DFT results

| compound | space group | method | signed inversion gap at the G0W0 level (negative when bands are inverted) [eV] | energy margin of the topological classification (G0W0) [eV] |
|---|---|---|---|---|
| Ga4BiAs3 | P-43m | G0W0 from HSE06 with spin-orbit coupling | 0.15 | 0.15 |